Simulation summary

C₈H₆CrO₄ in P1̄, #2 | r²SCAN+rVV10 | formation enthalpy -0.4 eV/atom
Lu2Cr3O12 in Fddd | r²SCANh | formation enthalpy -2.3 eV/atom